## Ca3PdAl3Ge2 (P-62m)
PET-OMAD-S (machine-learned potential) results
cell volume (9 atoms): 179.4 Å³

## Na2NbAsO6 (#46)
DFT-r2SCAN results
cell volume (40 atoms): 502.0 Å³

## RbHgF2Br (#11)
DFT-r2SCAN results
cell volume (Z = 2): 257.9 Å³
volume per atom: 25.79 Å³

## Li2ScBiS4 (#12)
MS2 results
cell volume (16 atoms): 313.2 Å³

## ordered CuIn0.5Al0.5S2 (#82)
DFT-PBEsol results
cell volume: 308.5 Å³
number of atoms in the cell: 16

## NiCu2Zn (#123)
DFT-r2SCAN results
cell volume (4 atoms): 46.03 Å³

## Ti3Te4 (#12)
DFT-PBE results
cell volume: 339.2 Å³
number of formula units Z: 2

## Nb2Os3Sn2 (#160)
PET-OMat-S (machine-learned potential) results
cell volume (hexagonal axes, Z = 3): 382.4 Å³

## Sn3Ge7Si2 (#8)
DFT-r2SCAN results
cell volume: 602.1 Å³
number of formula units Z: 2

## CsRbLi4Br6 (#12)
DFT-PBEsol results
cell volume (24 atoms): 659.2 Å³
volume per atom: 27.47 Å³

## BiScO4 (Cmmm)
DFT-r2SCAN results
cell volume (12 atoms): 154.7 Å³

## CuZn2AlTe4 (#82)
DFT-r2SCAN results
cell volume: 447.4 Å³
number of formula units Z: 2

## CaYIr2 (#123)
SG4 results
cell volume (Z = 1): 76.82 Å³

## Ir3Te2Se6 (R-3)
DFT-PBEsol results
cell volume (hexagonal axes): 691.7 Å³
number of formula units Z: 3

## BaSbAsO6 (P312)
DFT (LDA) results
cell volume (9 atoms): 128.4 Å³

## Hf2TiNb3N6 (#156)
MACE-MPA-0 (machine-learned potential) results
cell volume (Z = 1): 131.8 Å³
volume per atom: 10.99 Å³

## ZnTe (P6422)
DFT-r2SCAN results
cell volume: 155.5 Å³
number of atoms in the cell: 6

## Al2Ga2P3As (#38)
GFN1-xTB (tight binding) results
cell volume: 352.5 Å³
number of formula units Z: 2

## SiSeH2 (#8)
optB88-vdW results
cell volume: 163.3 Å³
number of formula units Z: 2

## CsKCa2As2 (#99)
DFT-r2SCAN results
cell volume: 213.3 Å³
number of formula units Z: 1
volume per atom: 35.54 Å³

## BaPdF4 (I4/mcm)
DFT-PBE results
cell volume (24 atoms): 434.6 Å³
volume per atom: 18.11 Å³

## LaYGa2 (#139)
PET-OMAD-S (machine-learned potential) results
cell volume (8 atoms): 189.6 Å³
volume per atom: 23.70 Å³

## AlB2-type TiB2 (P6/mmm)
revPBE+D3 results
cell volume (3 atoms): 24.42 Å³

## Rh5Mg (#65)
DFT-r2SCAN results
cell volume (Z = 2): 168.9 Å³

## Np3Tl (#221)
DFT-HSE06 results
cell volume (4 atoms): 119.4 Å³
volume per atom: 29.86 Å³

## Co2Ga3 (#164)
DFT-r2SCAN results
cell volume (5 atoms): 67.40 Å³

## Sc2Sb3Te3I9 (P31m)
r²SCAN+rVV10 results
cell volume (17 atoms): 639.2 Å³

## Na3LiO4 (#38)
DFT-HSE06 results
cell volume: 223.2 Å³
number of formula units Z: 2

## LaZnSi (#194)
PET-OMat-S (machine-learned potential) results
cell volume (Z = 2): 135.6 Å³

## NbNi2 (#71)
revTPSS results
cell volume (6 atoms): 75.90 Å³
volume per atom: 12.65 Å³

## Li3Fe3PdO8 (#166)
DFT-r2SCAN results
cell volume (hexagonal axes, 45 atoms): 440.9 Å³

## CdSiAs2 (#40)
DFT-r2SCAN results
cell volume (32 atoms): 783.3 Å³